DFT results

With DFT-r2SCAN, we obtain for Ca1 Hf7 O15 (P1) a heat of formation of -3.7 eV per atom.
Calculations on S_P in Ca1 P2 Sr1 (P-62m) (site 4h at 1/3 2/3 0.31) with r2SCAN+rVV10 with HSE06 band edges yield a number of unpaired electrons (q = +1) of 0.00, a number of unpaired electrons (q = 0) of 1 and a number of unpaired electrons (q = -1) of 0.00.
Calculations on Cr2 Ni1 O8 Pa1 (I-4m2) with DFT-HSE06 yield a magnitude of the largest Ni magnetic moment within atomic spheres of 1.78 μB and a magnitude of the largest Cr magnetic moment within atomic spheres of 1.48 μB.
Calculations on MoNiP2 (P63/mmc) with DFT-r2SCAN yield a G-modulus of 117 GPa, a Young modulus of 293 GPa, a Poisson coefficient of 0.26, a mass density of 6.72 g/cm³, a bulk modulus B of 199 GPa and an elastic anisotropy (universal index) of 0.24.
With r2SCAN+U+rVV10, we obtain for H2 O5 V2 (C2/m) an onset of opposite-spin states below the top of the valence band of 1.32 eV and a spin splitting between the conduction band edges of 0.84 eV.
Calculations on In2AsSe (P-3m1) with the study of doping limits (r2SCAN+rVV10, against HSE06's band edges) yield an E_F − E_V at the p-type doping limit of 0.46 eV and an n-type Fermi-level pinning position below the conduction band edge of -0.46 eV.
With r2SCAN+U, we obtain for Br6 In1 Pu1 Sr1 (P-31c) an E_hull of 21 meV/atom and a mass density of 4.33 g/cm³.
Calculations on Zr3MnCo7Ir (R3m) with DFT-r2SCAN yield an average net Bader charge per Zr atom of 1.50 e, an average net Bader charge per Mn atom of 0.57 e, an average net Bader charge per Co atom of -0.51 e and an average net Bader charge per Ir atom of -1.51 e.
With N12, we obtain for SrUO4 (R-3m) a lowest ω_opt(Γ) (< 0 if imaginary) of 123.3 cm-1, a mean electronic dielectric constant ε_∞ of 6.295, a mean long-wavelength refractive index of 2.509 and a birefringence Δn (n_e − n_o) of -0.479.
With DFT-r2SCAN, we obtain for Ba1 O8 P2 Si1 (C2/m) a mass density of 3.93 g/cm³, an energy above the convex hull of competing phases of -19 meV/atom and an E_coh of 5.85 eV per atom.
With HSE06+D3, we obtain for Hf2 Pt1 Se3 Te3 (Cm) a shortest bond length from Pt to its first coordination sphere of 2.522 Å and a longest Pt bond length in the first coordination shell of 2.705 Å.
With DFT-r2SCAN, we obtain for Al2 Rh4 Sc1 Ti1 (P4/mmm) an Al 3p electron count per atom (filled states) of 2.2 and an occupied Al 3p band center relative to the Fermi level of -3.97 eV.
With DFT-HSE06, we obtain for Mg3Hg3Se2S4 (Cm) (on the lattice of Cd3Hg3Se2S4) (remark: without LO-TO splitting) a highest-frequency Γ mode without LO–TO splitting of 319 cm-1.
Calculations on Al1 B4 Be1 (P6/mmm) with DFT-r2SCAN yield a cell volume per atom of 8 Å^3/atom.
With r2SCAN+rVV10 with HSE06 band edges, we obtain for V_Sb in Cl1 In1 S4 Sb2 (C2/m) (site 4i at 0.45 0 0.22, in the growth that favours it most) a defect formation energy E^f for a mid-gap Fermi level of 0.75 eV.
Calculations on Li1 Ni1 O2 (C2/m) with r2SCAN+U yield a cell volume per atom of 8 Å^3/atom.